6H-CdI₂ (P3m1), 2D slab, 2 layers
functional: PBE+D3(BJ)
cleavage energy: 0.2 J/m2